Computed values

monoclinic Rb3UI2Br6 in No. 12 | r2SCAN+U | μ_U: 1.34 μ_B | μ_I: -0.04 μ_B
triclinic AcAg2HgF8 in No. 2 | r2SCAN meta-GGA | μ_Ag: 0.32 μ_B
orthorhombic RbLiAmO3 in No. 63 | r2SCAN meta-GGA | μ_Am: 4.75 μ_B
cubic SrIrF6 in No. 225 | r2SCAN meta-GGA | μ_Ir: 0.52 μ_B
tetragonal LaGd(PO4)2 in No. 119 | r2SCAN meta-GGA | μ_Gd: 6.90 μ_B
tetragonal Ti3RuCu2 in No. 123 | r2SCAN meta-GGA | μ_Cu: 0.06 μ_B
hexagonal SrMg3Pd2 in No. 191 | r2SCAN meta-GGA | μ_Sr: 0.07 μ_B | μ_Pd: 0.04 μ_B
orthorhombic Co6NiRh in No. 38 | r2SCAN meta-GGA | μ_Ni: 0.83 μ_B | μ_Rh: 0.88 μ_B
tetragonal Sc5Si2As in No. 140 | r2SCAN meta-GGA | μ_As: -0.05 μ_B